Computed values

DFT (PBEsol) gives Mg3Pt2Au [P4/mmm] (-0.75% biaxial strain in the (110) plane) (remark: without LO-TO splitting) a maximum zone-center phonon frequency (no LO-TO splitting) of 322 cm-1.
HSE06 hybrid DFT predicts that MoPt₄ [I4/m] (remark: without LO-TO splitting) has a maximum zone-center phonon frequency (no LO-TO splitting) of 177 cm-1.
r2SCAN meta-GGA gives Cd₂BeO₃ [Cmc2₁] (remark: without LO-TO splitting) a maximum zone-center phonon frequency (no LO-TO splitting) of 757 cm-1.
rVV10 predicts that SrBi₂O₄ [C2/m] (+1% uniaxial deformation along [001]) (remark: without LO-TO splitting) has a maximum zone-center phonon frequency (no LO-TO splitting) of 628 cm-1.